Computed values

According to SCAN+rVV10, TiSnPtSe6 [P3m1] has a unit cell volume of 210.6 Å³ and a number of atoms in the cell of 9. At the DFT-PBE level, BaZrO3 [I4/m] shows a unit cell volume (40 atoms) of 717.8 Å³. At the DFT-HSE06 level, wurtzite-derived Mg2PN3 shows a unit cell volume of 257.8 Å³ and a number of atoms in the cell of 24. According to DFT-r2SCAN, Ti7Rh [Im-3m] has a volume of the unit cell of 263.5 Å³, a number of atoms in the cell of 16 and a volume per atom of 16.47 Å³. At the DFT-PBE level, LiCuSe [P6_3mc] shows a unit cell volume of 95.94 Å³ and a number of formula units Z of 2. At the r2SCAN+rVV10 level, BaSi2 (barium disilicide) [P6/mmm] shows a unit cell volume (3 atoms) of 74.37 Å³. According to DFT-HSE06, AgInS2 (silver indium sulfide) [C2/m] has a volume of the unit cell (Z = 2) of 193.4 Å³ and a volume per atom of 24.18 Å³. According to r2SCAN+rVV10, K7In7Al2S16 [P1] has a unit cell volume (32 atoms) of 855.0 Å³. According to DFT-r2SCAN, ScCo3GeC [P6/mmm] has a unit cell volume (Z = 2) of 137.8 Å³ and a volume per atom of 11.48 Å³. At the PET-OMAD-S (machine-learned potential) level, TaWRu6 [P4/mmm] shows a volume of the conventional unit cell of 112.7 Å³, a number of formula units Z of 1 and a volume per atom of 14.09 Å³. At the DFT-r2SCAN level, Rb3Nb3O6(BO3)2 [P31m] shows a volume of the conventional unit cell (Z = 1) of 272.6 Å³ and a volume per atom of 13.63 Å³. At the PET-OMat-S (machine-learned potential) level, V2Co [I4/mcm] shows a cell volume V (Z = 4) of 152.1 Å³ and a volume per atom of 12.68 Å³. At the DFT (LDA) level, CaNiSn [P4/nmm] shows a volume of the unit cell of 126.5 Å³, a number of formula units Z of 2 and a volume per atom of 21.09 Å³. At the vdW-DF-cx level, YPd [Cmcm] shows a unit cell volume (Z = 4) of 172.8 Å³. At the PET-OMAD-S (machine-learned potential) level, RbTe [Pbam] shows a cell volume V (8 atoms) of 301.6 Å³. According to PBE+U, Tl4HgVO5 [Cmcm] has a cell volume V of 856.2 Å³ and a number of atoms in the cell of 44. At the DFT-HSE06 level, Mg7H12F2 [Cm] shows a unit cell volume (Z = 2) of 645.5 Å³. At the revTPSS level, MnP-type nickel monosilicide shows a unit cell volume of 93.68 Å³ and a number of atoms in the cell of 8. At the PET-OMat-S (machine-learned potential) level, pyrite-type osmium disulfide [Pa-3] shows a cell volume (12 atoms) of 181.8 Å³ and a volume per atom of 15.15 Å³. At the SevenNet-0+D3(BJ) (machine-learned potential) level, HfGeSi2O8 [I-4m2] shows a volume of the unit cell of 244.3 Å³ and a number of formula units Z of 2. At the r2SCAN+rVV10 level, Li2Mg2Hg3Al2S9 [P1] shows a cell volume V (Z = 1) of 396.7 Å³. According to DFT-PBEsol, YIn2AlN4 [Cmmm] has a unit cell volume (16 atoms) of 190.1 Å³. At the rMS-RPBEl level, TaZr2Mo5 [I4/mmm] shows a unit cell volume of 275.4 Å³ and a number of formula units Z of 2. According to LAK, EuCdGeSe4 [Ama2] has a volume of the conventional unit cell (28 atoms) of 811.7 Å³.